First-principles data

Formula & Space group & Functional & Result \\
\hline
B$_{4}$NP$_{2}$Sb & Pmm2 & r2SCAN meta-GGA & cell volume (Z = 1) 92.61 Å³ \\
PtSO4 & P42/m & HSEsol & cell volume 165.6 Å³; number of formula units Z 2 \\
HfPN$_{3}$ & Amm2 & DFT (PBEsol) & cell volume 143.0 Å³; number of atoms in the cell 10 \\
chalcopyrite magnesium silicon arsenide & - & PW91 & cell volume 385.1 Å³; number of atoms in the cell 16; volume per atom 24.07 Å³ \\
Ba2AuAs & Fm-3m & HISS+SOC & cell volume (16 atoms) 509.3 Å³ \\
Ni$_{6}$ZnPb & P$\bar{6}$m2 & DFT (PBEsol) & cell volume (8 atoms) 96.99 Å³ \\
lithium strontium orthosilicate & I$\bar{4}$2m & DFT (PBE) & cell volume 183.2 Å³; number of formula units Z 2 \\
rock-salt NaBr & Fm-3m & AM05 & cell volume (Z = 4) 217.7 Å³ \\
AgHg$_{2}$InSe$_{4}$ & I$\bar{4}$2m & r²SCAN+rVV10 & cell volume 452.6 Å³; number of atoms in the cell 16 \\
TiCuAl & I4mm & DFT (PBE) & cell volume 88.04 Å³; number of formula units Z 2; volume per atom 14.67 Å³ \\
TaWMo & P3m1 & r2SCAN meta-GGA & cell volume (3 atoms) 49.14 Å³ \\
Rh5In6 & P4/mmm & DFT (PBE) & cell volume 200.3 Å³; number of atoms in the cell 11 \\